Calculated properties

CsCaYF<sub>6</sub> in Imma, No. 74; r²SCAN; volume of the conventional unit cell 785.2 Å³; number of atoms in the cell 36
Hf2FePtSb2 in I-42d; MACE-MPA-0 (machine-learned potential); volume of the conventional unit cell 481.5 Å³; number of atoms in the cell 24
LaV3O9 in P21/m; HSE06+D3; volume of the conventional unit cell (Z = 2) 333.3 Å³; volume per atom 12.82 Å³
PtCu<sub>2</sub> in P-3m1, No. 164; PET-OMAD-S (machine-learned potential); volume of the conventional unit cell (3 atoms) 38.48 Å³
titanite-type MnSi<sub>2</sub>O<sub>5</sub>; r2SCAN+U; volume of the conventional unit cell (32 atoms) 311.0 Å³
BaO4I2 in Ccce; r²SCAN; volume of the conventional unit cell 599.7 Å³; number of atoms in the cell 28; volume per atom 21.42 Å³
Pb<sub>3</sub>MgHg<sub>2</sub>Te<sub>6</sub> in Cmmm, No. 65; r²SCAN; volume of the conventional unit cell 756.0 Å³; number of atoms in the cell 24
KAgGeS<sub>3</sub> in P2<sub>1</sub>, No. 4; GGA-PBE; volume of the conventional unit cell (Z = 2) 319.8 Å³
TaNi in Pm-3m, No. 221; r²SCAN; volume of the conventional unit cell (Z = 1) 28.46 Å³; volume per atom 14.23 Å³
BC8 Si; GGA-PBEsol; volume of the conventional unit cell (16 atoms) 288.1 Å³
TiPt<sub>3</sub>S<sub>3</sub>Se<sub>5</sub> in P3m1, No. 156; HSE06+D3(BJ); volume of the conventional unit cell 227.5 Å³; number of formula units Z 1
Mn4NiSb5 in P-6m2; r²SCAN; volume of the conventional unit cell (20 atoms) 414.2 Å³
γ-TiCu in P4/nmm, No. 129; EAM (force field); volume of the conventional unit cell 59.39 Å³; number of formula units Z 2
Ba<sub>4</sub>Sn<sub>3</sub>Ge<sub>9</sub> in Cm, No. 8; r²SCAN; volume of the conventional unit cell 852.9 Å³; number of formula units Z 2; volume per atom 26.65 Å³
RbGa(SeO4)2 in P321; r2SCAN+rVV10; volume of the conventional unit cell 179.9 Å³; number of formula units Z 1; volume per atom 14.99 Å³
Sn<sub>2</sub>Nb<sub>2</sub>O<sub>7</sub> in P1, No. 1; r2SCAN+rVV10; volume of the conventional unit cell (Z = 3) 469.6 Å³
Zr<sub>3</sub>WFe<sub>8</sub> in R3m, No. 160; r²SCAN; volume of the conventional unit cell (hexagonal axes, 36 atoms) 517.7 Å³
Fe2Co4AlZn in P4/nmm; GGA-PBEsol; volume of the conventional unit cell (Z = 2) 176.8 Å³
KLi<sub>3</sub>H<sub>8</sub>N<sub>4</sub> in I-4, No. 82; GGA-PBEsol; volume of the conventional unit cell 331.2 Å³; number of formula units Z 2; volume per atom 10.35 Å³
Ta2MoS5Se in Cm; HSE06+D3(BJ); volume of the conventional unit cell (Z = 2) 322.0 Å³
NbWSi<sub>4</sub> in C2/m, No. 12; r²SCAN; volume of the conventional unit cell 168.0 Å³; number of formula units Z 2
Pb<sub>2</sub>SnSe<sub>3</sub> in P-3m1, No. 164; GGA-PBE; volume of the conventional unit cell 176.2 Å³; number of formula units Z 1
TaIr<sub>2</sub>Co in Ama2, No. 40; rMS-RPBEl; volume of the conventional unit cell 221.2 Å³; number of atoms in the cell 16; volume per atom 13.82 Å³
WMoTe4 in Pm; PBE+D3(BJ); volume of the conventional unit cell 293.9 Å³; number of formula units Z 2
Mg<sub>5</sub>Ag in R32, No. 155; GGA-PBEsol; volume of the conventional unit cell (hexagonal axes) 367.9 Å³; number of atoms in the cell 18
Sc<sub>2</sub>SnN<sub>3</sub> in P-3m1, No. 164; GGA-PBEsol; volume of the conventional unit cell 69.05 Å³; number of formula units Z 1
Ca<sub>3</sub>ZnO<sub>4</sub> in P6<sub>3</sub>mc, No. 186; r²SCAN; volume of the conventional unit cell (16 atoms) 216.5 Å³
Al3B2Sb5 in R3m; PET-MAD-S 1.6 (machine-learned potential); volume of the conventional unit cell (hexagonal axes, 30 atoms) 745.3 Å³
Sr<sub>4</sub>ZnHg<sub>3</sub>O<sub>8</sub> in R-3m, No. 166; SG4; volume of the conventional unit cell (hexagonal axes) 953.9 Å³; number of atoms in the cell 48
cubic BP; PET-MAD-S 1.6 (machine-learned potential); volume of the conventional unit cell (Z = 4) 93.60 Å³; volume per atom 11.70 Å³
Ni2CuSn in P4/mmm; MS1; volume of the conventional unit cell (Z = 1) 51.08 Å³; volume per atom 12.77 Å³
SiGe in Pmma; Tersoff (force field); volume of the conventional unit cell 85.10 Å³; number of atoms in the cell 4